Computed values

[r²SCAN] trigonal Y6MnSi2S14 (P3): shear modulus G = 35.9 GPa, elastic modulus (E) = 92.2 GPa, Poisson's coefficient ν = 0.29, density = 3.80 g/cm3, bulk modulus B = 71.4 GPa, universal anisotropy index A^U = 0.73
[r²SCAN] hexagonal BaYZn3GaO7 (P63mc): shear modulus G = 45 GPa, elastic modulus (E) = 122 GPa
[rVV10] trigonal SnBi4S7 (P-3m1), phosphorus incorporated on the sulfur sublattice (site 2 of 4), 1 in 21 (remark: doubtful): total spin magnetic moment of the cell = 0.331 μ_B, maximum local spin moment = 0.046 μ_B
[r²SCAN] orthorhombic La2Pt4Zn5 (Fmmm): unscreened free-electron (Drude) plasma energy = 3.32 eV, lowest principal unscreened plasma frequency = 3.12 eV, lowest-energy plasmon = 10.66 eV, plasmonic quality factor −ε_1/ε_2 at 633 nm = 0.36, solar absorptance α_s (opaque) = 41 %, T_lum (film thickness 10 nm) = 34 %
[WC] monoclinic Mg6S5Se (C2/m), arsenic incorporated on the selenium sublattice, 1 in 6 (remark: doubtful: it includes the strain energy of another functional's geometry): substitution energy E_sub = 2.95 eV
[PET-MAD-S 1.6+D3(BJ) (machine-learned potential)] tetragonal KNa4I5 (I4/mmm) (remark: without LO-TO splitting): ω_max(Γ) = 172 cm-1
[r²SCAN+rVV10] trigonal CaO2H2 (0001) on top of hexagonal ZnO (0001)A, coincidence cell 2: work of interfacial separation = 1.20 J/m², smallest cross-interface atomic separation = 1.50 Å, interface dipole potential step ΔV = -2.94 eV
[GGA-PBEsol] stannite-type CZTSe, -2% biaxial strain in the (110) plane: min. optical phonon freq. at Γ (imag. as negative) = 51.78 cm-1
[r²SCAN shifted to the HSE06 gap] triclinic SrAl2B28 (P1): calculated onset energy in excess of the band gap E_g = 0.38 eV, absorption threshold for vertical transitions at α = 10 μm⁻¹ = 3.34 eV, 589 nm absorption coefficient due to k-conserving transitions = 4.1 per μm, ideal solar cell efficiency for a 0.5 μm thick absorber with direct absorption only = 22.2 %
[r²SCAN] trigonal BaScPd2Ga2 (P-3m1): unscreened free-electron (Drude) plasma energy = 3.82 eV, lowest principal unscreened plasma frequency = 2.30 eV, lowest-energy plasmon = 11.32 eV, plasmonic quality factor −ε_1/ε_2 at 633 nm = 0.08, solar absorptance α_s (opaque) = 42 %, T_lum (film thickness 10 nm) = 35 %
[r²SCAN + SOC] clinoenstatite (magnesium metasilicate), conduction electrons: S (900 K, doping 1e+18 cm⁻³) = -531 uV/K, S (900 K, doping 1e+19 cm⁻³) = -335 uV/K, S (900 K, doping 1e+20 cm⁻³) = -153 uV/K
[r²SCAN+D4] dolomite-type CdMgC2O6: min. optical phonon freq. at Γ (imag. as negative) = 135.4 cm-1, average electronic part of the relative permittivity = 2.933, long-wavelength index of refraction (isotropic average) = 1.713, refractive index difference n_e − n_o = -0.205
[HSE] monoclinic K2HgPt(CN)6·2H2O (P21/c): calculated energy gap = 3.78 eV
[r²SCAN] θ-alumina, fluorine–vacancy pair moving on the oxygen sublattice, +3 charge state (remark: The guest and the vacancy have formal charges of one sign, so they may repel, and be kept together only by the definition): migration barrier E_m in the [0 1 0] direction = 1.90 eV, maximum E_saddle among steps that move the dopant = 1.90 eV, upper limit of the migration energy within the (1 0 0) plane = 2.36 eV, upper limit of the migration energy for three-dimensional diffusion = 3.47 eV
[r²SCAN+rVV10 with HSE06 band edges] monoclinic Ta2O5 (100) grown on trigonal BaSb2O6 (10-11): valence band lineup (Ta2O5 measured from BaSb2O6) = 0.541 eV, conduction band lineup (Ta2O5 measured from BaSb2O6) = 0.363 eV
[r²SCAN+rVV10] trigonal WAs2Te2 (P3m1): net magnetic moment μ = 0.00 μB per atom
[r²SCAN] hexagonal SnGe (P63mc): E_f = 0.05 eV/atom
[r²SCAN + SOC] AgCuTiTe3 (C2/m) (remark: The undoped crystal's own electrons and holes change the coefficient by 10 μV/K or more up to 10¹⁹ per cm³ at 300 K, up to 10²⁰ at 600 K and up to 10²⁰ at 900 K, and the second set's often at heavier doping and lower temperature too. Those values hang on the gap, and on giving electrons and holes the same relaxation time. r2SCAN usually makes a gap too narrow. HSE06 gives these bands a gap of 0.46 eV): undoped Seebeck coefficient at 300 K = 82 uV/K, undoped Seebeck coefficient at 600 K = 40 uV/K, undoped Seebeck coefficient at 900 K = 40 uV/K
[r²SCAN+rVV10] monoclinic Tl2Tb2HfS6 (C2/m): average volume per atom = 26.7 Å^3/atom
[PET-OMat-S (machine-learned potential)] tetragonal Y4Ni8AlGaGe6 (I-42m): E_f = -0.70 eV/atom
[PET-OMat-S (machine-learned potential)] cubic Sc2AgSn (Fm-3m): min. optical phonon freq. at Γ (imag. as negative) = 85.20 cm-1
[r²SCAN] monoclinic Y6C2Te3S (C2/m): stiffness coefficient c44 = 62.6 GPa, stiffness coefficient c55 = 63.7 GPa, stiffness coefficient c66 = 59.0 GPa, stiffness coefficient c15 = -14.1 GPa, stiffness coefficient c25 = 14.6 GPa, stiffness coefficient c35 = 0.8 GPa
[r²SCAN] tetragonal Ba2Ag3InGe4 (P-4m2): E_f = -0.35 eV/atom
[LDA] rhombohedral tantalum disulfide (R-3m), -2.4% biaxial strain in the (0001) plane: min. optical phonon freq. at Γ (imag. as negative) = 236.3 cm-1